Simulation summary

| compound | space group | system | method | remark | result |
|---|---|---|---|---|---|
| CuGa3P2S2 | Pm | carriers: electrons | HSE06 | - | least vertical distance from the electrons' band to the next, near its edge, in HSE06, up to 5 eV 0.96 eV |
| C15H15NO6S | P-1 | - | r2SCAN+rVV10 | - | distance to the next valence band 0.02 eV |
| AgCdInS3 | Cm | - | DD-r2SCANH with spin-orbit coupling | - | excess of the least direct gap over the band gap by DD-r2SCANH 0.00 eV |
| Ag2CdGeS2Se2 | Fmm2 | - | GW (G0W0 from r2SCAN) | - | computed smallest direct gap 1.124 eV |
| La6O12Sb4Se3 | Fd-3m | - | r2SCAN shifted to the HSE06 gap | - | direct absorption at 589 nm 2.7 per μm; efficiency of an ideal solar cell 0.5 μm thick by direct absorption 20.7 % |
| BaLa2O5Pt | P4/mbm | platinum vacancy defect (Vac_{Pt}) | HSE06 | - | transition level above valence band (0/-2) 0.43 eV; transition level below conduction band (0/-2) 3.24 eV |
| Al2IrMn2RhTi2 | P-4m2 | - | r²SCAN | - | density 8.33 g/cm³ |
| CuGe2PdSr | I-4m2 | - | r²SCAN | - | formation energy -0.55 eV/atom |
| Ga2SSe2 | Cc | at a temperature of 600 K | r²SCAN | - | lattice thermal conductivity 2.9 W/(m K); isotopically pure lattice thermal conductivity 2.9 W/(m K); lattice thermal conductivity in 100 nm grains 1.9 W/(m K); lattice thermal diffusivity 1.7 mm²/s; isochoric heat capacity 1.66 MJ/(m³ K); heat capacity weighted anharmonic linewidth percent of frequency 2.6 |
| tetragonal HfO2 (001)/tetragonal Ag2BaGeS4 (001) stack | - | - | r2SCAN+rVV10 | - | work of separation 0.534 J/m²; shortest distance across 2.55 Å; interface dipole -0.0677 eV |
| Ir3Mg2Nb2 | R-3m | - | r²SCAN | metallic, and in good metals electrons carry most of the heat | bulk over shear modulus 2.18; longitudinal sound speed 4.68 km/s; transverse sound speed 2.50 km/s; mean sound speed 2.79 km/s; Debye temperature 319 K; minimum lattice thermal conductivity 0.79 W/(m K) |
| InLaMnSe3 | Pnma | - | r2SCAN+rVV10 | - | field gradient Vzz (La) 5.33 ×10²¹ V/m²; field gradient's asymmetry (La) 0.81; quadrupole coupling size (La) 26.5 MHz; highest NQR line (La) 5.29 MHz; field gradient Vzz (Mn) 3.68 ×10²¹ V/m²; field gradient's asymmetry (Mn) 0.59 |
| Ca2BiO4 | Pbam | - | r²SCAN | - | shear modulus 55.3 GPa; Young's modulus 142 GPa; Poisson ratio 0.29; density 5.86 g/cm³; hydrostatic bulk modulus 110 GPa; universal anisotropy index 0.39 |
| CuSi2P3 | Cc | Mg on Cu's site | HSE06 | further charges may be stable | transition level above valence band (+1/0) 0.95 eV; transition level below conduction band (+1/0) 0.03 eV |
| ordered Sb2Se0.75S2.25 | P-1 | vanadium substituting for antimony, 2i site at (0.05, 0.47, 0.35), under the growth conditions most favorable for the defect | r2SCAN+rVV10 with HSE06 band edges | - | formation energy with Fermi level at valence band top (charge -3) 4.49 eV |
| Cu5Zr | F-43m | - | r²SCAN | - | superconducting gap 0.13 meV; London penetration depth 57 nm; coherence length 440 nm; Sommerfeld coefficient with phonon enhancement 12 mJ/(K² mol of formula units); states of both spins at Fermi level 0.60 per eV per atom; plasma energy 4.2 eV |
| BiLa2S6Tl3 | C2/m | - | r2SCAN+rVV10 shifted to the HSE06 gap | - | refractive index at long wavelengths 2.82; electronic permittivity 7.93; refractive index at 589 nm 3.15; birefringence at long wavelengths 0.013; birefringence at 589 nm 0.049; onset of direct absorption at 1 per μm 2.60 eV |
| Cu7Ge3 | C2/m | (510) facet | r²SCAN | - | work function 4.67 eV |
| AlAs6In5 | P3m1 | - | PBEsol | - | formation energy -0.21 eV/atom |
| Ag2BiInS4 | Pmn21 | at 300 K | r2SCAN+rVV10 | - | cubic forces at classical thermal displacements percent of harmonic 25; four phonon percent of heat carrying phonons scattering 24; tunnelling percent of conductivity 34 |
| Tl6UO12 | R-3 | - | r²SCAN | - | bulk over shear modulus 3.82; longitudinal sound speed 4.20 km/s; transverse sound speed 1.85 km/s; mean sound speed 2.09 km/s; Debye temperature 257 K; minimum lattice thermal conductivity 0.75 W/(m K) |
| orthorhombic-I HfO2 | Pbca | self-trapped hole | r²SCAN | - | trapping energy 0.63 eV; level above valence band 1.72 eV; distortion energy 1.09 eV; hopping barrier 0.07 eV |
| PbSnTe2 | R-3m | (0001) facet, terminated by half a layer of Pb, with Te beneath | r2SCAN+rVV10 | - | surface energy 0.47 J/m2 |
| AlCo2Fe2 | R-3m | (01-18) facet | r²SCAN | - | work function 4.44 eV |